Tb(CH<sub>3</sub>ON)<sub>2</sub>(HCO<sub>2</sub>)<sub>3</sub> (C2) by r2SCAN -> formation energy -1.07 eV atom⁻¹
TiBaGe<sub>2</sub>O<sub>7</sub> (C2) by HSE06 -> computed direct band gap 4.65 eV, computed SOC-corrected band gap 4.54 eV
ZnCoGe (P4<sub>2</sub>/mmc) by r2SCAN -> product of resistivity and electron mean free path along the least favourable axis 17.8 ×10⁻¹⁶ Ω m², transport spin polarisation 10 %
ordered SnSe<sub>0.6</sub>Te<sub>0.4</sub> (C2/m) by r2SCAN -> crystal density 6.165 g/cc, average nearest-neighbor distance 2.998 Å, unit-cell parameter a 14.37 Å, b lattice parameter 4.356 Å, c-axis lattice parameter 10.73 Å, angle β between the conventional lattice vectors a and c 119.5 deg
Sr2Rh12Si7 (P-6), compare: mixture by PBEsol against the same mixture relaxed again -> E(compound) − E(competing-phase mixture) in PBEsol 0.0 meV per atom
Hf2NbRh6Zn3 (Immm), -2.25% uniaxial strain along [010], other dimensions held by r2SCAN -> softest optical mode frequency at q = 0 (negative if unstable) 74.75 cm-1
Cr<sub>2</sub>GaNaO<sub>8</sub> (C2/m), evaluated at temperature T = 300 K by r2SCAN -> 50% quantile of the κ<sub>L</sub>-weighted phonon frequency distribution 66 cm-1, 90% quantile of the κ<sub>L</sub>-weighted phonon frequency distribution 238 cm-1
ScLuCs<sub>2</sub>S<sub>4</sub> (R-3m) by r2SCAN -> formation energy -2.05 eV atom⁻¹
caesium dithionate(11-20) surface (P6<sub>3</sub>mc), terminated by O over CsSO, from the bulk band edges by r2SCAN -> surface electron affinity 0.93 eV
HfTa<sub>4</sub>B<sub>6</sub> (P2/m) by r2SCAN -> unit-cell parameter a 3.157 Å, b lattice parameter 3.323 Å, c-axis lattice parameter 11.50 Å, crystal density 13.44 g/cc, average nearest-neighbor distance 2.110 Å, average distance from Hf to its 12 nearest neighbors 2.486 Å
SnIn<sub>3</sub>Ag<sub>2</sub>Zr<sub>2</sub> (Fmmm) by SevenNet-0 (machine-learned potential) -> V/N 21.6 A^3/atom
AlHf<sub>7</sub>C<sub>2</sub>N<sub>2</sub> (Pmm2), at p = 4 GPa by r2SCAN -> V/N 14.9 A^3/atom
C<sub>8</sub>N<sub>2</sub>F<sub>4</sub> (P2<sub>1</sub>2<sub>1</sub>2<sub>1</sub>) by r²SCAN+rVV10 -> a-axis hole effective mass 2.2 mₑ, m*<sub>h</sub>,∥c 8.1 mₑ
bixbyite indium sesquioxide (Ia-3), +3% equibiaxial strain in (111), other strain components zero by PBEsol -> softest optical mode frequency at q = 0 (negative if unstable) 95.51 cm-1
Cu<sub>5</sub>Pd<sub>6</sub>Zr (Cmmm) by r2SCAN -> density of states at the Fermi level 0.34 per eV per atom
GaPt<sub>5</sub> (Cmmm) by r2SCAN -> distance between nearest platinum atoms 2.71 Å, NN Pt–Ga separation 2.72 Å
YRhSb (F-43m), (110) surface, 9.1 Å film by N12 -> surface energy 1.08 J m-2
Ni<sub>0.25</sub>Co<sub>0.75</sub>TiO<sub>3</sub> (R-3), random substitutional alloy by r²SCAN+U -> crystal density 4.99 g/cc, excess volume relative to Vegard's law 0.0 %
Cu<sub>5</sub>CoSc<sub>6</sub> (Immm) by r2SCAN -> crystal density 5.34 g/cc
lead hafnium oxide (Amm2) by LAK (remark: doubtful: it includes the strain energy of another functional's geometry) -> formation energy -2.92 eV atom⁻¹
GaLaO6RaTi (No. 146) by r²SCANh -> magnetic moment per atom 0.00 μB/atom
NiHg4 (Im-3m) by r²SCAN+rVV10 -> computed VBM–CBM gap 0.00 eV
Ac<sub>3</sub>YCs<sub>4</sub>O<sub>8</sub> (R-3m) by r2SCAN -> effective hole mass parallel to the ab plane 1.2 mₑ, m*<sub>h</sub>,∥c 2.1 mₑ
copper monoxide (C2/m) by r2SCAN -> density of states N(E) averaged over approximately E<sub>F</sub> ± 0.2 eV 0.493 states/eV per atom, ⟨v<sub>F</sub>⟩ 2.490 10⁵ m/s
lakargiite (calcium zirconium trioxide), Ca-on-Zr antisite by r²SCAN with HSE06 band edges (remark: further charges may be stable) -> free-to-bound emission linewidth at room temperature (electron capture in charge state -1) 0.71 eV
MnZnAsO<sub>6</sub> (P-31c) by r²SCAN+U -> Zn-site V<sub>zz</sub> -0.38 ×10²¹ V/m², quadrupole asymmetry parameter for zinc 0.00, magnitude of the Zn quadrupole coupling constant 1.12 MHz, highest Zn NQR frequency 0.336 MHz, Mn-site V<sub>zz</sub> 1.46 ×10²¹ V/m², quadrupole asymmetry parameter for manganese 0.00
Y2NiIrGa4 (Amm2) by r2SCAN -> NN Ni–Ga separation 2.48 Å, NN Ir–Ga separation 2.57 Å, NN Y–Ni separation 2.88 Å, NN Y–Ir separation 2.90 Å
Sb<sub>2</sub>AsTe (R-3m) by r2SCAN (remark: doubtful) -> density of states N(E) averaged over approximately E<sub>F</sub> ± 0.2 eV 0.624 states/eV per atom, ⟨v<sub>F</sub>⟩ 10.13 10⁵ m/s
FeLaSi (Pnma) by r2SCAN -> computed VBM–CBM gap 0.00 eV
InZn<sub>5</sub>Pd<sub>6</sub> (Cmmm) by r2SCAN -> interband part of Im ε(ω) at a photon energy of 0.5 eV 24, interband part of Im ε(ω) at a photon energy of 0.75 eV 21, interband part of Im ε(ω) at a photon energy of 1 eV 19, interband part of Im ε(ω) at a photon energy of 1.25 eV 13, interband part of Im ε(ω) at a photon energy of 1.5 eV 10, interband part of Im ε(ω) at a photon energy of 2 eV 8.2
EuLi<sub>2</sub>GeSe<sub>4</sub> (I-42m) by r2SCAN -> modulus of rigidity 21 GPa, E 54 GPa
Pnma Ca3SiO(110) on P63/mmc WSe2(0001) by r²SCAN+rVV10 with HSE06 band edges -> band offset VBM(film) − VBM(substrate) 1.29 eV, band offset CBM(film) − CBM(substrate) 0.430 eV